DFT results

| Compound | Space group | Case | Functional | Remark | Result |
|---|---|---|---|---|---|
| yttrium scandium zirconium arsenide (YSc₂ZrAs₄) | P2/m | - | r²SCAN | - | interband ε2 (0.5 eV) 3.6; interband ε2 (0.75 eV) 5.4; interband ε2 (1 eV) 7.4; interband ε2 (1.25 eV) 8.7; interband ε2 (1.5 eV) 9.1; interband ε2 (2 eV) 11 |
| lanthanum lutetium selenide (La₃LuSe₆) | Pnnm | - | r2SCAN0 | - | energy of formation -2.47 eV per atom |
| HoNbO4 | C2/c | - | r²SCAN | - | elastic constant (C11) 246 GPa; elastic constant (C12) 81.5 GPa; elastic constant (C13) 164 GPa; elastic constant (C22) 244 GPa; elastic constant (C23) 92.5 GPa; elastic constant (C33) 286 GPa |
| intermetallic SrMgPtGa₂ | Imm2 | - | r²SCAN | - | field gradient Vzz (Sr) 5.58 ×10²¹ V/m²; field gradient's asymmetry (Sr) 0.32; quadrupole coupling size (Sr) 41.1 MHz; highest NQR line (Sr) 6.80 MHz; field gradient Vzz (Mg) -1.01 ×10²¹ V/m²; field gradient's asymmetry (Mg) 0.43 |
| USbS | P4/nmm | (1 0 0)-oriented surface, 4.0-Å-thick slab | LDA | - | net moment 0.95 μB per atom |
| Cs5AgF | C2/c | - | r²SCAN | - | nearest neighbours (Cs–F) 2.81 Å; nearest neighbours (Cs–Ag) 3.74 Å |
| silver zinc gallium sulfide (AgZn₃GaS₅) | P1 | CB electrons | r2SCAN with spin–orbit coupling | - | highest power factor over relaxation time (300 K) 1.8 ×10¹⁰ W/(m K² s); highest power factor over relaxation time (600 K) 4.9 ×10¹⁰ W/(m K² s); highest power factor over relaxation time (900 K) 8.6 ×10¹⁰ W/(m K² s) |
| LaCO | C2/m | (0 1 0)-oriented surface, LaCO termination above LaCO, from the bulk band edges | HSE06 | - | surface electron affinity 1.24 eV |
| Li4AgGe | Cmcm | - | r²SCAN | - | colour CIELAB (L*) 77; colour CIELAB (a*) 2; colour CIELAB (b*) 6; colour CIELAB (C*) 6 |
| lanthanum rhodium silicide (LaRh₂Si₂) | I4/mmm | (1 0 1)-oriented surface, a half-occupied layer of La termination above Rh | r²SCAN | - | surface energy 1.70 J/m² |
| Al₈C₃N₄ | R3̄m | at T = 600 K | r²SCAN | metallic, and in good metals electrons carry most of the heat; the lattice part leaves out scattering by electrons, so may be too high | lattice thermal conductivity within one 100 nm grain (a) 18 W/(m K); lattice thermal conductivity within one 100 nm grain (b) 18 W/(m K); lattice thermal conductivity within one 100 nm grain (c) 9.1 W/(m K) |
| sodium silver chloride (NaAg₃Cl₄) | I4̄2m | - | r2SCAN+rVV10 | has imaginary modes; without LO-TO splitting | top optical phonon 231 cm⁻¹ |